First-principles data

r²SCAN gives Gd2RuAl3 [P63/mmc] a resistivity × MFP, worst axis of 25.0 ×10⁻¹⁶ Ω m² and a transport spin polarization of -8 %.
r²SCAN gives LaThNi2 [P21/m] a plasma energy of 3.81 eV, a Fermi-surface rms average of v_F of 4.06 ×10⁵ m/s, a ρ_0λ product of 14.7 ×10⁻¹⁶ Ω m², a smallest intraband plasma frequency of 3.38 eV, a maximum plasma energy ħω_p of 4.44 eV and a product of resistivity and electron mean free path along the most favourable axis of 10.9 ×10⁻¹⁶ Ω m².
PBE0 predicts that a S_N-S_N pair in BN [F-43m] has a complex binding energy ((S_N-S_N)^{2+} from S_N^{+} + S_N^{+}, energy released on pairing) of -0.73 eV.
PET-OMAD-S (machine-learned potential) gives Ru5W3 [P-6m2] a stiffness matrix element C44 of 119.5 GPa, a Poisson's ratio (Voigt–Reuss–Hill average) of 0.339, a longitudinal sound velocity v_l (polycrystalline) of 5.636 km s⁻¹, a polycrystalline shear wave velocity of 2.780 km s⁻¹ and a Debye temperature from elastic constants of 383.4 K.